Computed values

Calculations on Ba2Ag3Se2Te2 (I4/mmm) with GGA-PBEsol yield a unit cell volume (18 atoms) of 518.8 Å³.

With HISS, we obtain for RbLiTeI6 (P312) a unit cell volume of 413.8 Å³ and a number of formula units Z of 1.

Calculations on PdPtGe (I-4m2) with PET-OMat-S (machine-learned potential) yield a unit cell volume (Z = 2) of 102.0 Å³.

With r²SCAN, we obtain for TaNbC (P3m1) a unit cell volume (3 atoms) of 41.93 Å³.

Calculations on LiMgCr6GaC3 (P2/m) with r²SCAN yield a unit cell volume of 293.8 Å³ and a number of atoms in the cell of 24.

With r²SCAN+rVV10, we obtain for Ag2MgSiTe4 (I-42m) a unit cell volume (16 atoms) of 492.8 Å³.

Calculations on Bi4Ti3O12 (C2/m) with SevenNet-l3i5 (machine-learned potential) yield a unit cell volume (38 atoms) of 508.9 Å³.

Calculations on CoNi4Cu5 (C2/m) with r²SCAN yield a unit cell volume of 220.1 Å³ and a number of formula units Z of 2.